DFT results

CsCuS4 (P2_12_12_1, no. 19), at 300 K
functional: r2SCAN+rVV10
phonon thermal conductivity: 0.78 W/m·K
isotopically pure κph: 0.79 W/m·K
polycrystalline lattice thermal conductivity (100 nm grain size): 0.68 W/m·K
phonon thermal diffusivity: 0.53 mm²/s
isochoric heat capacity Cv: 1.48 MJ/(m³ K)
heat-capacity-weighted anharmonic linewidth-to-frequency ratio in percent: 4.0

NiPdO3 (R-3), at 300 K
functional: r2SCAN+U
κph ∥ a: 28 W/m·K
κph ∥ b: 28 W/m·K
lattice thermal conductivity κl in the c direction: 20 W/m·K

O7RhSbY2 (Imma, no. 74), at 300 K
functional: DFT-r2SCAN
phonon thermal conductivity: 8.1 W/m·K
isotopically pure κph: 8.1 W/m·K
polycrystalline lattice thermal conductivity (100 nm grain size): 4.3 W/m·K
phonon thermal diffusivity: 3.2 mm²/s
isochoric heat capacity Cv: 2.57 MJ/(m³ K)
heat-capacity-weighted anharmonic linewidth-to-frequency ratio in percent: 2.3

AgCKO3 (Ibca, no. 73), at 300 K
functional: DFT-r2SCAN
phonon thermal conductivity: 1.5 W/m·K
isotopically pure κph: 1.5 W/m·K
polycrystalline lattice thermal conductivity (100 nm grain size): 1.2 W/m·K
phonon thermal diffusivity: 0.74 mm²/s
isochoric heat capacity Cv: 2.03 MJ/(m³ K)

CsCuO (Cmcm, no. 63), at 300 K
functional: r2SCAN+rVV10
phonon thermal conductivity: 1.5 W/m·K
isotopically pure κph: 1.6 W/m·K
polycrystalline lattice thermal conductivity (100 nm grain size): 1.3 W/m·K
phonon thermal diffusivity: 1.1 mm²/s
isochoric heat capacity Cv: 1.44 MJ/(m³ K)
heat-capacity-weighted anharmonic linewidth-to-frequency ratio in percent: 5.2

CdSc2Se4 (Fd-3m), at 600 K
functional: r2SCAN+rVV10
phonon thermal conductivity: 2.4 W/m·K
isotopically pure κph: 2.4 W/m·K
polycrystalline lattice thermal conductivity (100 nm grain size): 1.6 W/m·K
phonon thermal diffusivity: 1.5 mm²/s
isochoric heat capacity Cv: 1.62 MJ/(m³ K)
heat-capacity-weighted anharmonic linewidth-to-frequency ratio in percent: 3.7

CuF6Ni (R-3, no. 148), at 300 K
functional: r2SCAN+U
phonon thermal conductivity: 12 W/m·K
isotopically pure κph: 12 W/m·K
polycrystalline lattice thermal conductivity (100 nm grain size): 8.6 W/m·K
phonon thermal diffusivity: 3.9 mm²/s
isochoric heat capacity Cv: 3.03 MJ/(m³ K)
heat-capacity-weighted anharmonic linewidth-to-frequency ratio in percent: 1.8

In2STe3Zn (P1, no. 1), at 600 K
functional: r2SCAN+rVV10
κph ∥ a: 1.9 W/m·K
κph ∥ b: 2.0 W/m·K
lattice thermal conductivity κl in the c direction: 2.0 W/m·K

Ba3In2P4 (C2/c, no. 15), at 600 K
functional: r2SCAN+rVV10
phonon thermal conductivity: 0.84 W/m·K
isotopically pure κph: 0.84 W/m·K
polycrystalline lattice thermal conductivity (100 nm grain size): 0.67 W/m·K
phonon thermal diffusivity: 0.62 mm²/s
isochoric heat capacity Cv: 1.36 MJ/(m³ K)
heat-capacity-weighted anharmonic linewidth-to-frequency ratio in percent: 4.4

B11 AuTi, at 600 K
functional: DFT-r2SCAN
remark: metallic, and in good metals electrons carry most of the heat; by r2SCAN, their part is 46 W/(m K) at 300 K; the lattice part leaves out scattering by electrons, so may be too high
phonon thermal conductivity: 4.9 W/m·K
isotopically pure κph: 4.9 W/m·K
polycrystalline lattice thermal conductivity (100 nm grain size): 3.4 W/m·K
phonon thermal diffusivity: 2.0 mm²/s
isochoric heat capacity Cv: 2.42 MJ/(m³ K)
heat-capacity-weighted anharmonic linewidth-to-frequency ratio in percent: 1.8

Ca3H2Sn (Cmcm, no. 63), at 300 K
functional: DFT-r2SCAN
κph ∥ a: 2.1 W/m·K
κph ∥ b: 1.8 W/m·K
lattice thermal conductivity κl in the c direction: 3.3 W/m·K

CrSe4Te2W2 (Pc, no. 7), at 600 K
functional: r2SCAN+rVV10
remark: metallic, and in good metals electrons carry most of the heat; the lattice part leaves out scattering by electrons, so may be too high
phonon thermal conductivity: 10 W/m·K
isotopically pure κph: 10 W/m·K
polycrystalline lattice thermal conductivity (100 nm grain size): 6.5 W/m·K
phonon thermal diffusivity: 5.6 mm²/s
isochoric heat capacity Cv: 1.83 MJ/(m³ K)
heat-capacity-weighted anharmonic linewidth-to-frequency ratio in percent: 1.3

AgFeO4 (P-1, no. 2), at 300 K
functional: r2SCAN+U
phonon thermal conductivity: 5.0 W/m·K
isotopically pure κph: 5.0 W/m·K
polycrystalline lattice thermal conductivity (100 nm grain size): 3.6 W/m·K
phonon thermal diffusivity: 1.8 mm²/s
isochoric heat capacity Cv: 2.75 MJ/(m³ K)
heat-capacity-weighted anharmonic linewidth-to-frequency ratio in percent: 5.1

rutile-type F2Fe, at 300 K
functional: r2SCAN+U
phonon thermal conductivity: 9.2 W/m·K
isotopically pure κph: 9.2 W/m·K
polycrystalline lattice thermal conductivity (100 nm grain size): 7.1 W/m·K
phonon thermal diffusivity: 3.1 mm²/s
isochoric heat capacity Cv: 2.93 MJ/(m³ K)
heat-capacity-weighted anharmonic linewidth-to-frequency ratio in percent: 2.6

Mg2Te3O8 (C2/c), at 300 K
functional: DFT-r2SCAN
phonon thermal conductivity: 3.2 W/m·K
isotopically pure κph: 3.2 W/m·K
polycrystalline lattice thermal conductivity (100 nm grain size): 2.4 W/m·K
phonon thermal diffusivity: 1.5 mm²/s
isochoric heat capacity Cv: 2.16 MJ/(m³ K)
heat-capacity-weighted anharmonic linewidth-to-frequency ratio in percent: 2.3

BiCu3S4 (Pmn2_1, no. 31), at 300 K
functional: DFT-r2SCAN
remark: metallic, and in good metals electrons carry most of the heat; the lattice part leaves out scattering by electrons, so may be too high
κph ∥ a: 1.3 W/m·K
κph ∥ b: 0.94 W/m·K
lattice thermal conductivity κl in the c direction: 1.2 W/m·K